With r²SCAN, we obtain for Sr₂CuSi₂O₇ (No. 113) a unit cell volume of 333.4 Å³ and a number of formula units Z of 2.

With PBEsol, we obtain for B2 ruthenium monoaluminide a cell volume V (2 atoms) of 26.45 Å³.

Calculations on CdZnS₂ (No. 115) with MACE-MPA-0+D3(BJ) (machine-learned potential) yield a unit cell volume (4 atoms) of 88.75 Å³ and a volume per atom of 22.19 Å³.

With SevenNet-0 (machine-learned potential), we obtain for PbSrNF (R3m) (remark: doubtful: it relaxed to a cell whose proportions differ from the given one's by over 8%) a volume of the unit cell (hexagonal axes, Z = 3) of 279.9 Å³.

Calculations on Sc3As2Se (P-3m1) with PBEsol yield a cell volume V (Z = 1) of 119.3 Å³ and a volume per atom of 19.88 Å³.

Calculations on IrOF4 (C2/c) with r2SCAN+rVV10 yield a unit cell volume (Z = 4) of 300.5 Å³.

Calculations on Ag₄Br₃Cl (No. 221) with GFN1-xTB (tight binding) yield a cell volume V (8 atoms) of 195.0 Å³ and a volume per atom of 24.37 Å³.

Calculations on In2ScAlO6 (P-6m2) with AM05 yield a conventional cell volume (10 atoms) of 120.5 Å³ and a volume per atom of 12.05 Å³.

With r2SCAN+D3(BJ)-ATM, we obtain for BaLiAgGeSe₄ (No. 82) a cell volume V of 413.5 Å³ and a number of atoms in the cell of 16.

Calculations on Fe₂NiPb (No. 216) with r2SCAN+rVV10 yield a volume of the conventional unit cell (Z = 4) of 225.6 Å³.

With optB88-vdW, we obtain for silver gallium ditelluride (AgGaTe₂) (No. 160) a conventional cell volume (hexagonal axes) of 324.5 Å³, a number of atoms in the cell of 12 and a volume per atom of 27.04 Å³.

With r²SCAN, we obtain for Pb₃ZrSn₂O₉ (No. 65) a unit cell volume of 416.8 Å³ and a number of formula units Z of 2.

Calculations on Sc₃Pt₂ (No. 164) with PBEsol yield a unit-cell volume of 99.18 Å³, a number of atoms in the cell of 5 and a volume per atom of 19.84 Å³.

Calculations on zinc-blende germanium carbide with r²SCAN yield a unit cell volume of 95.48 Å³ and a number of atoms in the cell of 8.

With rVV10, we obtain for C₂₈H₁₈N₆ (No. 2) a unit cell volume of 501.9 Å³ and a number of formula units Z of 1.

With PBE, we obtain for In₂PAs (No. 5) a unit cell volume of 672.0 Å³, a number of formula units Z of 6 and a volume per atom of 28.00 Å³.

Calculations on W₅Re₂O₂₂ (No. 5) with r2SCAN+U+rVV10 yield a cell volume V of 805.0 Å³ and a number of formula units Z of 2.

Calculations on LaGaAsBi (No. 20) with r²SCAN yield a unit cell volume (16 atoms) of 427.6 Å³ and a volume per atom of 26.73 Å³.

Calculations on Li₄CuAlS₄ (No. 121) with PBE yield a volume of the conventional unit cell of 335.2 Å³ and a number of atoms in the cell of 20.

With HSEsol, we obtain for ZrAgIn (F-43m) a unit cell volume of 262.6 Å³ and a number of formula units Z of 4.

With MACE-MPA-0 (machine-learned potential), we obtain for Ga5Al3N6As2 (P3m1) a cell volume V of 218.9 Å³ and a number of formula units Z of 1.

With rev-vdW-DF2, we obtain for Ge₂SbGaTe₅ (No. 156) a unit cell volume (Z = 1) of 254.6 Å³.

Calculations on Bi₂TaNbO₈ (No. 3) with r²SCAN yield a conventional cell volume of 159.7 Å³, a number of atoms in the cell of 12 and a volume per atom of 13.31 Å³.

Calculations on MgMnB₂O₅ (No. 2) with r²SCAN yield a volume of the unit cell (Z = 2) of 178.2 Å³ and a volume per atom of 9.900 Å³.